DFT results

1. YSbSe$_{3}$ (space group P2$_{1}$/m, No. 11), electron transport: r2SCAN + spin-orbit coupling (remark: The undoped crystal's own electrons and holes change the coefficient by 10 μV/K or more up to 10¹⁸ per cm³ at 900 K, and the second set's often at heavier doping and lower temperature too. Those values hang on the gap, and on giving electrons and holes the same relaxation time. r2SCAN usually makes a gap too narrow. HSE06 gives these bands a gap of 1.27 eV) thermopower S with 1e+18 carriers/cm³ at 300 K -494 uV/K, thermopower S with 1e+19 carriers/cm³ at 300 K -297 uV/K, thermopower S with 1e+20 carriers/cm³ at 300 K -112 uV/K, thermopower S with 1e+21 carriers/cm³ at 300 K -20 uV/K
2. hexagonal Ru$_{2}$B$_{3}$(10$\bar{1}$1) on tetragonal Cu$_{2}$HgSiTe$_{4}$(001): r2SCAN+rVV10 (remark: this method failed a lab check: work of separation) separation work 1.70 J/m2